Simulation summary

- CaAg₆Sb₂ in P4/mmm: r2SCAN-L volume of the unit cell (Z = 1) 197.2 Å³, volume per atom 21.91 Å³